Calculations on orthorhombic Ge2Sn3Si2C in Amm2, #38 with PBEsol (remark: doubtful: the cell and its end members may not have kept one structure) yield an enthalpy of mixing ΔH_mix from the Amm2 end members Ge2Si5C and Ge2Sn5C of 137.3 meV per atom.